r2SCAN gives orthorhombic Ta2NbRh3 in Pmma a unit cell volume of 187.7 Å³ and a number of atoms in the cell of 12. r2SCAN gives orthorhombic Ti5AgZn6 in Immm a unit cell volume (24 atoms) of 370.3 Å³. r2SCAN predicts that monoclinic HfZrSeS5 in Pm has a unit cell volume of 177.0 Å³, a number of atoms in the cell of 8 and a volume per atom of 22.12 Å³. PET-OMat-S+D3(BJ) (machine-learned potential) predicts that cubic Cs2LiInCl6 in Fm-3m has a volume of the unit cell (40 atoms) of 1095 Å³. r2SCAN predicts that trigonal CsSc3Th2Se6 in P-3m1 has a cell volume V of 299.8 Å³ and a number of formula units Z of 1. PBE gives rhombohedral ZrMoN2 in R-3m a unit cell volume (hexagonal axes) of 133.0 Å³, a number of atoms in the cell of 12 and a volume per atom of 11.09 Å³. r2SCAN gives FeCo2B in Pnma a volume of the conventional unit cell (16 atoms) of 152.2 Å³ and a volume per atom of 9.510 Å³. r2SCAN gives triclinic Cu7O4(AsO4)2 in P-1 a conventional cell volume (Z = 1) of 227.4 Å³ and a volume per atom of 10.83 Å³. r2SCAN+rVV10 predicts that rhombohedral CdCN2 in R3m has a unit cell volume (hexagonal axes) of 780.6 Å³, a number of formula units Z of 15 and a volume per atom of 13.01 Å³. PBEsol gives monoclinic Fr2Na3I2Cl3 in Cm a cell volume (20 atoms) of 712.1 Å³ and a volume per atom of 35.61 Å³. PBEsol predicts that tetragonal ErNi2B2C in I4/mmm has a cell volume (12 atoms) of 125.5 Å³. MS-B86bl predicts that orthorhombic Re5Si in Cmmm has a unit cell volume (12 atoms) of 171.2 Å³ and a volume per atom of 14.27 Å³. r2SCAN+rVV10 predicts that cubic Ba4As2Se in Fd-3m has a cell volume V (56 atoms) of 2531 Å³ and a volume per atom of 45.20 Å³. PBE gives trigonal MgZnSSe in P3m1 a unit cell volume of 93.70 Å³, a number of atoms in the cell of 4 and a volume per atom of 23.43 Å³. r2SCAN+rVV10 gives rhombohedral Tl3U3NpS8 in R-3m a cell volume V (hexagonal axes, 45 atoms) of 1277 Å³ and a volume per atom of 28.38 Å³. EAM (force field) gives Co2AgNi in P4/mmm a unit cell volume of 51.49 Å³ and a number of atoms in the cell of 4. r2SCAN+rVV10 gives orthorhombic SnClF in Pnma a cell volume of 276.4 Å³, a number of formula units Z of 4 and a volume per atom of 23.03 Å³. r2SCAN predicts that tetragonal ThPtBe in P4/nmm has a unit cell volume (6 atoms) of 113.4 Å³ and a volume per atom of 18.90 Å³. r2SCAN predicts that tetragonal Sr2AlTaO6 in P4/mmm has a unit cell volume of 120.8 Å³ and a number of formula units Z of 1. PBE+D3 gives monoclinic P2O2F4 in P21 a unit-cell volume (Z = 2) of 262.4 Å³. r2SCAN+rVV10 predicts that monoclinic KAlTe2 in C2/c has a unit cell volume of 571.2 Å³ and a number of atoms in the cell of 16. rev-vdW-DF2 predicts that hexagonal MoS2 in P-6m2 has a unit cell volume (Z = 3) of 165.8 Å³. r2SCAN gives MgZr3As4 in Cmmm a volume of the conventional unit cell (16 atoms) of 327.2 Å³. HSE06 predicts that tetragonal Y5LuRu4Ni2 in I4/mmm has a unit cell volume of 459.9 Å³, a number of atoms in the cell of 24 and a volume per atom of 19.16 Å³.